Simulation summary

PrNiGe2 [Cmcm, orthorhombic]
functional: GGA-PBEsol
cell volume V: 286.2 Å³
number of formula units Z: 4

CdZn3SnO6 [R3m, rhombohedral]
functional: r²SCAN
cell volume V (hexagonal axes): 414.6 Å³
number of atoms in the cell: 33

Hf2Zr3Ge3 [P6_3/mcm, hexagonal]
functional: r²SCAN
cell volume V (16 atoms): 312.0 Å³

SnC2SiO8 [Immm, orthorhombic]
functional: GGA-PBEsol
cell volume V: 218.7 Å³
number of formula units Z: 2

HfSSe [C2/m, monoclinic]
functional: MACE-MPA-0+D3(BJ) (machine-learned potential)
cell volume V (Z = 4): 272.7 Å³
volume per atom: 22.72 Å³

rocksalt lithium bromide [Fm-3m, cubic]
functional: LAK
cell volume V (8 atoms): 166.3 Å³
volume per atom: 20.78 Å³

Au2GaSb [P-6m2]
functional: r²SCAN
cell volume V (Z = 1): 85.72 Å³

V3N5 [Cmcm, orthorhombic]
functional: GGA-PBEsol
cell volume V (Z = 4): 329.4 Å³

PdAu3Cu2In3 [P-62m]
functional: PET-MAD-S 1.6 (machine-learned potential)
cell volume V (9 atoms): 155.8 Å³

Zn2SSe [P3m1, trigonal]
functional: PET-MAD-S 1.6 (machine-learned potential)
cell volume V: 338.4 Å³
number of formula units Z: 4

Mo3SnS8 [P-6m2, hexagonal]
functional: rev-vdW-DF2
cell volume V (Z = 1): 226.9 Å³

Pd2B [Pnnm, orthorhombic]
functional: HSE
cell volume V (Z = 2): 75.32 Å³

wurtzite InP [P63mc]
functional: GFN1-xTB (tight binding)
cell volume V (Z = 2): 106.8 Å³
volume per atom: 26.71 Å³

RhZnSn [F-43m]
functional: GGA-PBEsol
cell volume V: 221.4 Å³
number of atoms in the cell: 12
volume per atom: 18.45 Å³

Ca3LaGe2 [Pmc2_1, orthorhombic]
functional: r²SCAN
cell volume V (Z = 2): 343.6 Å³

InGa2Sb3 [Cc, monoclinic]
functional: r2SCAN+rVV10
cell volume V: 728.9 Å³
number of atoms in the cell: 24

C22H15F2O6P [P1, triclinic]
functional: r2SCAN+D3(BJ)
cell volume V (46 atoms): 489.0 Å³

RhPd2H5 [P3m1]
functional: r²SCAN
cell volume V: 60.96 Å³
number of atoms in the cell: 8
volume per atom: 7.620 Å³

BaYPdNiO5 [P4mm]
functional: MACE-MPA-0 (machine-learned potential)
cell volume V (9 atoms): 122.2 Å³

K2Mg2SbBi [Pmma]
functional: r²SCAN
cell volume V: 393.0 Å³
number of atoms in the cell: 12

LuSeF [P-6m2, hexagonal]
functional: PET-MAD-S 1.6 (machine-learned potential)
cell volume V: 52.09 Å³
number of atoms in the cell: 3

B1 scandium phosphide
functional: MACE-MPA-0 (machine-learned potential)
cell volume V: 150.0 Å³
number of atoms in the cell: 8
volume per atom: 18.74 Å³

rhombohedral PZO [R3m, rhombohedral]
functional: LDA
cell volume V (hexagonal axes, 15 atoms): 212.5 Å³
volume per atom: 14.17 Å³

ThZrN2Te [P21/m]
functional: r²SCAN
cell volume V (Z = 2): 211.5 Å³

Ga4AlPSb4 [R3m, rhombohedral]
functional: HISS
cell volume V (hexagonal axes, 30 atoms): 802.2 Å³

Pb2V3O9 [P1]
functional: r2SCAN+U
cell volume V (Z = 2): 381.9 Å³
volume per atom: 13.64 Å³

InAl2As2Sb [Cm]
functional: MACE-MPA-0 (machine-learned potential)
cell volume V (Z = 4): 652.8 Å³
volume per atom: 27.20 Å³

Mg3SeTe2 [Cm, monoclinic]
functional: rMS-RPBEl
cell volume V: 386.6 Å³
number of formula units Z: 2
volume per atom: 32.22 Å³

PdFe [C2/m]
functional: GGA-PBEsol
cell volume V (Z = 4): 105.6 Å³

PdNiGe [P4/nmm, tetragonal]
functional: r2SCAN+rVV10
cell volume V (Z = 2): 80.05 Å³

MgSnZn2Te4 [I-4, tetragonal]
functional: HSE
cell volume V: 543.5 Å³
number of formula units Z: 2

HgZnCd2S4 [Amm2]
functional: WC
cell volume V: 371.5 Å³
number of atoms in the cell: 16